DFT results

According to DFT (r2SCAN), NiRhP (space group No. 189) (remark: metallic, and in good metals electrons carry most of the heat) has a B/G of 4.07, a longitudinal sound velocity of 5.80 km/s, a S-wave velocity VS of 2.49 km/s, a mean acoustic wave velocity of 2.82 km/s, a Debye temperature (ΘD) of 368 K and a minimum lattice thermal conductivity of 1.2 W m⁻¹ K⁻¹.

According to DFT (r2SCAN), LaTa3O9 (space group No. 11) has a B/G of 1.57, a longitudinal sound velocity of 5.66 km/s, a S-wave velocity VS of 3.32 km/s, a mean acoustic wave velocity of 3.69 km/s, a Debye temperature (ΘD) of 465 K and a minimum lattice thermal conductivity of 1.2 W m⁻¹ K⁻¹.

At the r2SCAN+U level, Nd2Co(SO4)2(TeO3)2 (space group No. 2) shows a B/G of 2.09, a longitudinal sound velocity of 3.93 km/s, a S-wave velocity VS of 2.13 km/s, a mean acoustic wave velocity of 2.37 km/s, a Debye temperature (ΘD) of 290 K and a minimum lattice thermal conductivity of 0.77 W m⁻¹ K⁻¹.

According to DFT (r2SCAN), GaPO4 (space group No. 4) has a B/G of 1.53, a longitudinal sound velocity of 3.75 km/s, a S-wave velocity VS of 2.22 km/s, a mean acoustic wave velocity of 2.46 km/s, a Debye temperature (ΘD) of 297 K and a minimum lattice thermal conductivity of 0.75 W m⁻¹ K⁻¹.

According to r2SCAN+rVV10, Ga2CrS4 (space group No. 2) has a B/G of 1.77, a longitudinal sound velocity of 4.38 km/s, a S-wave velocity VS of 2.49 km/s, a mean acoustic wave velocity of 2.77 km/s, a Debye temperature (ΘD) of 303 K and a minimum lattice thermal conductivity of 0.70 W m⁻¹ K⁻¹.

According to DFT (r2SCAN), MgTi4Ir5 (space group No. 123) (remark: metallic, and in good metals electrons carry most of the heat) has a B/G of 2.26, a longitudinal sound velocity of 5.01 km/s, a S-wave velocity VS of 2.64 km/s, a mean acoustic wave velocity of 2.96 km/s, a Debye temperature (ΘD) of 357 K and a minimum lattice thermal conductivity of 0.95 W m⁻¹ K⁻¹.

At the DFT (r2SCAN) level, Ti6MnIn2 (space group P-62m) (remark: metallic, and in good metals electrons carry most of the heat) shows a B/G of 1.83, a longitudinal sound velocity of 5.40 km/s, a S-wave velocity VS of 3.04 km/s, a mean acoustic wave velocity of 3.38 km/s, a Debye temperature (ΘD) of 384 K and a minimum lattice thermal conductivity of 0.93 W m⁻¹ K⁻¹.

At the DFT (r2SCAN) level, Ca6ZnIn5 (space group Cmmm) (remark: metallic, and in good metals electrons carry most of the heat) shows a B/G of 1.63, a longitudinal sound velocity of 3.95 km/s, a S-wave velocity VS of 2.30 km/s, a mean acoustic wave velocity of 2.55 km/s, a Debye temperature (ΘD) of 251 K and a minimum lattice thermal conductivity of 0.52 W m⁻¹ K⁻¹.

At the DFT (r2SCAN) level, BaErCuS3 (space group No. 63) shows a B/G of 1.81, a longitudinal sound velocity of 4.32 km/s, a S-wave velocity VS of 2.44 km/s, a mean acoustic wave velocity of 2.71 km/s, a Debye temperature (ΘD) of 285 K and a minimum lattice thermal conductivity of 0.64 W m⁻¹ K⁻¹.

According to r2SCAN+rVV10, beta-V2O5 has a B/G of 1.37, a longitudinal sound velocity of 5.77 km/s, a S-wave velocity VS of 3.51 km/s, a mean acoustic wave velocity of 3.88 km/s, a Debye temperature (ΘD) of 517 K and a minimum lattice thermal conductivity of 1.4 W m⁻¹ K⁻¹.

According to DFT (r2SCAN), Y2NiCu2 (space group No. 12) (remark: metallic, and in good metals electrons carry most of the heat) has a B/G of 3.03, a longitudinal sound velocity of 3.82 km/s, a S-wave velocity VS of 1.83 km/s, a mean acoustic wave velocity of 2.06 km/s, a Debye temperature (ΘD) of 230 K and a minimum lattice thermal conductivity of 0.58 W m⁻¹ K⁻¹.

At the r2SCAN+rVV10 level, InSbO3 (space group R-3) shows a B/G of 1.66, a longitudinal sound velocity of 3.49 km/s, a S-wave velocity VS of 2.01 km/s, a mean acoustic wave velocity of 2.24 km/s, a Debye temperature (ΘD) of 261 K and a minimum lattice thermal conductivity of 0.64 W m⁻¹ K⁻¹.

According to DFT (r2SCAN), Ba8RhPdPt2 (space group No. 65) (remark: metallic, and in good metals electrons carry most of the heat) has a B/G of 2.21, a longitudinal sound velocity of 2.65 km/s, a S-wave velocity VS of 1.41 km/s, a mean acoustic wave velocity of 1.57 km/s, a Debye temperature (ΘD) of 133 K and a minimum lattice thermal conductivity of 0.25 W m⁻¹ K⁻¹.

According to DFT (r2SCAN), CaZrZn2 (space group No. 123) (remark: metallic, and in good metals electrons carry most of the heat) has a B/G of 1.75, a longitudinal sound velocity of 4.73 km/s, a S-wave velocity VS of 2.70 km/s, a mean acoustic wave velocity of 3.00 km/s, a Debye temperature (ΘD) of 324 K and a minimum lattice thermal conductivity of 0.74 W m⁻¹ K⁻¹.

According to DFT (r2SCAN), Ba3Sc(CO3)F7 (space group No. 63) has a B/G of 2.83, a longitudinal sound velocity of 4.47 km/s, a S-wave velocity VS of 2.19 km/s, a mean acoustic wave velocity of 2.46 km/s, a Debye temperature (ΘD) of 295 K and a minimum lattice thermal conductivity of 0.80 W m⁻¹ K⁻¹.

At the DFT (r2SCAN) level, Zr5GaGe3 (space group No. 193) (remark: metallic, and in good metals electrons carry most of the heat) shows a B/G of 1.58, a longitudinal sound velocity of 5.72 km/s, a S-wave velocity VS of 3.35 km/s, a mean acoustic wave velocity of 3.71 km/s, a Debye temperature (ΘD) of 414 K and a minimum lattice thermal conductivity of 0.97 W m⁻¹ K⁻¹.

According to r2SCAN+U, BaFe(SO4)2 (space group No. 2) has a B/G of 1.41, a longitudinal sound velocity of 4.55 km/s, a S-wave velocity VS of 2.74 km/s, a mean acoustic wave velocity of 3.03 km/s, a Debye temperature (ΘD) of 378 K and a minimum lattice thermal conductivity of 0.98 W m⁻¹ K⁻¹.

According to DFT (r2SCAN), NbMnPt6 (space group No. 123) (remark: metallic, and in good metals electrons carry most of the heat) has a B/G of 2.43, a longitudinal sound velocity of 4.61 km/s, a S-wave velocity VS of 2.38 km/s, a mean acoustic wave velocity of 2.66 km/s, a Debye temperature (ΘD) of 319 K and a minimum lattice thermal conductivity of 0.84 W m⁻¹ K⁻¹.

According to DFT (r2SCAN), Y6PtZn5 (space group No. 65) (remark: metallic, and in good metals electrons carry most of the heat) has a B/G of 1.92, a longitudinal sound velocity of 4.33 km/s, a S-wave velocity VS of 2.40 km/s, a mean acoustic wave velocity of 2.68 km/s, a Debye temperature (ΘD) of 283 K and a minimum lattice thermal conductivity of 0.64 W m⁻¹ K⁻¹.

According to DFT (r2SCAN), Y5Ir2Zn (space group No. 140) (remark: metallic, and in good metals electrons carry most of the heat) has a B/G of 2.76, a longitudinal sound velocity of 3.58 km/s, a S-wave velocity VS of 1.77 km/s, a mean acoustic wave velocity of 1.99 km/s, a Debye temperature (ΘD) of 203 K and a minimum lattice thermal conductivity of 0.47 W m⁻¹ K⁻¹.

According to r2SCAN+rVV10, AuAlSe2 (space group No. 84) has a B/G of 2.11, a longitudinal sound velocity of 2.30 km/s, a S-wave velocity VS of 1.24 km/s, a mean acoustic wave velocity of 1.38 km/s, a Debye temperature (ΘD) of 136 K and a minimum lattice thermal conductivity of 0.29 W m⁻¹ K⁻¹.

According to DFT (r2SCAN), CaPt3Ge (space group No. 99) (remark: metallic, and in good metals electrons carry most of the heat) has a B/G of 2.60, a longitudinal sound velocity of 4.08 km/s, a S-wave velocity VS of 2.06 km/s, a mean acoustic wave velocity of 2.31 km/s, a Debye temperature (ΘD) of 260 K and a minimum lattice thermal conductivity of 0.65 W m⁻¹ K⁻¹.

At the DFT (r2SCAN) level, TbPdSb (space group No. 194) (remark: metallic, and in good metals electrons carry most of the heat) shows a B/G of 2.95, a longitudinal sound velocity of 3.84 km/s, a S-wave velocity VS of 1.86 km/s, a mean acoustic wave velocity of 2.09 km/s, a Debye temperature (ΘD) of 219 K and a minimum lattice thermal conductivity of 0.52 W m⁻¹ K⁻¹.

According to DFT (r2SCAN), Ca2Cu3InGe4 (space group No. 115) (remark: metallic, and in good metals electrons carry most of the heat) has a B/G of 2.09, a longitudinal sound velocity of 4.64 km/s, a S-wave velocity VS of 2.51 km/s, a mean acoustic wave velocity of 2.80 km/s, a Debye temperature (ΘD) of 314 K and a minimum lattice thermal conductivity of 0.76 W m⁻¹ K⁻¹.

At the DFT (r2SCAN) level, Sr2NiIn2 (space group No. 12) (remark: metallic, and in good metals electrons carry most of the heat) shows a B/G of 2.23, a longitudinal sound velocity of 3.38 km/s, a S-wave velocity VS of 1.79 km/s, a mean acoustic wave velocity of 2.00 km/s, a Debye temperature (ΘD) of 194 K and a minimum lattice thermal conductivity of 0.41 W m⁻¹ K⁻¹.

According to DFT (r2SCAN), ZrTi2Zn9 (space group No. 166) (remark: metallic, and in good metals electrons carry most of the heat) has a B/G of 1.68, a longitudinal sound velocity of 5.40 km/s, a S-wave velocity VS of 3.11 km/s, a mean acoustic wave velocity of 3.45 km/s, a Debye temperature (ΘD) of 417 K and a minimum lattice thermal conductivity of 1.1 W m⁻¹ K⁻¹.

At the r2SCAN+rVV10 level, GaAl2Te3 (space group No. 12) shows a B/G of 1.66, a longitudinal sound velocity of 2.99 km/s, a S-wave velocity VS of 1.73 km/s, a mean acoustic wave velocity of 1.92 km/s, a Debye temperature (ΘD) of 182 K and a minimum lattice thermal conductivity of 0.36 W m⁻¹ K⁻¹.

According to DFT (r2SCAN), KSbF4 (space group No. 59) has a B/G of 1.62, a longitudinal sound velocity of 3.17 km/s, a S-wave velocity VS of 1.85 km/s, a mean acoustic wave velocity of 2.05 km/s, a Debye temperature (ΘD) of 234 K and a minimum lattice thermal conductivity of 0.56 W m⁻¹ K⁻¹.

At the DFT (r2SCAN) level, Ca2Ir4GeSi3 (space group No. 115) (remark: metallic, and in good metals electrons carry most of the heat) shows a B/G of 3.17, a longitudinal sound velocity of 4.85 km/s, a S-wave velocity VS of 2.29 km/s, a mean acoustic wave velocity of 2.57 km/s, a Debye temperature (ΘD) of 298 K and a minimum lattice thermal conductivity of 0.79 W m⁻¹ K⁻¹.

At the DFT (r2SCAN) level, SrMg2Au4Zn (space group No. 166) (remark: metallic, and in good metals electrons carry most of the heat) shows a B/G of 3.01, a longitudinal sound velocity of 3.12 km/s, a S-wave velocity VS of 1.50 km/s, a mean acoustic wave velocity of 1.68 km/s, a Debye temperature (ΘD) of 183 K and a minimum lattice thermal conductivity of 0.45 W m⁻¹ K⁻¹.

At the DFT (r2SCAN) level, Sc2Pd3Sn (space group P-3m1) (remark: metallic, and in good metals electrons carry most of the heat) shows a B/G of 3.43, a longitudinal sound velocity of 4.67 km/s, a S-wave velocity VS of 2.14 km/s, a mean acoustic wave velocity of 2.41 km/s, a Debye temperature (ΘD) of 276 K and a minimum lattice thermal conductivity of 0.74 W m⁻¹ K⁻¹.

At the DFT (r2SCAN) level, YMg4Ni (space group Pmma) (remark: metallic, and in good metals electrons carry most of the heat) shows a B/G of 1.85, a longitudinal sound velocity of 5.34 km/s, a S-wave velocity VS of 2.99 km/s, a mean acoustic wave velocity of 3.33 km/s, a Debye temperature (ΘD) of 357 K and a minimum lattice thermal conductivity of 0.82 W m⁻¹ K⁻¹.